Computed values

r2SCAN gives YRh2Al9 (#141) a unscreened plasma energy of free electrons of 2.37 eV, a least unscreened plasma energy over polarisations of 2.03 eV, a lowest plasmon of 16.74 eV, a plasmonic quality −ε1/ε2 at 633 nm of 0.05, a sunlight absorbed by an opaque piece of 37 % and a daylight through a 10 nm film of 16 %.
HSE12s+SOC predicts that LiAgPb2S3 (#8) has a mean electron effective mass of 0.31 m_e.
B3LYP gives ZrS3 (#11) (remark: it relaxed far from the starting structure) a volume of 33.0 Å³/atom.
DD-RSH-CAM gives Se on P's site in Cu4SnP10 (R3m) (site 9b at 0.16 0.84 0.83) a transition level above valence band (+1/0) of 0.97 eV and a transition level below conduction band (+1/0) of 0.01 eV.
r2SCAN gives the (10-10) surface of calciotantite (CaTa4O11) (outermost layer 2 O, subsurface 2 O and 2 Ta) a surface energy of 1.41 J/m2.
PBEsol+DMFT predicts that MoP2 (#36) ((001) in-plane biaxial strain of -0.8%) has a largest lasting moment of a d shell in the paramagnet of 0.000 μB, a largest instantaneous moment of a d shell of 1.703 μB and a mass enhancement of the quasiparticles of 1.077.
PBEsol on HSE06 bands + spin-orbit coupling predicts that electrons in h-GaTe has a highest phonon energy of 35 meV.
PBEsol gives NbVIr10 (#12) a volume of 14.1 Å³/atom.
r2SCAN gives La2H5 (#141) a states at the Fermi level of 0.17 per eV per atom.
r2SCAN gives cubic Pu2O3 a bulk over shear modulus of 2.78, a longitudinal sound speed of 4.15 km/s, a transverse sound speed of 2.05 km/s, a mean sound speed of 2.30 km/s, a Debye temperature of 268 K and a minimum lattice thermal conductivity of 0.70 W/(m K).
r2SCAN gives PdAu2F8 (#14) (at T = 300 K) a lattice thermal conductivity within one 100 nm grain (a) of 0.83 W/(m K), a lattice thermal conductivity within one 100 nm grain (b) of 1.9 W/(m K) and a lattice thermal conductivity within one 100 nm grain (c) of 1.6 W/(m K).
r2SCAN predicts that Ba6EuCl2F12 (#174) has a field gradient Vzz (Eu) of 10.9 ×10²¹ V/m², a field gradient's asymmetry (Eu) of 0.00, a quadrupole coupling size (Eu) of 237 MHz and a highest NQR line (Eu) of 71.1 MHz.
r2SCAN gives Li11Ga4C24 (#164) a volume of 10.6 Å³/atom.
r2SCAN gives CaTaRh (#129) a colour CIELAB (L*) of 73, a colour CIELAB (a*) of 2, a colour CIELAB (b*) of 10 and a colour CIELAB (C*) of 11.
MACE-MPA-0 (machine-learned potential) gives BaAgBi (P63/mmc) (+3% biaxial strain in the (11-20) plane, other dimensions held) an energy relative to the unstrained cell of 11.55 meV/atom and a mean in-plane stress, positive in tension of 1.693 GPa.
TASK predicts that LaBrI2 (#63) ((010) in-plane biaxial strain of -1.5%) has a calculated band gap of 3.35 eV.